Calculated properties

When a (110)-oriented film of SrFeN₂ (about 9 Å thick (on the ordered crystal's own axes)) is calculated with r2SCAN, the workfunction is 1.90 eV.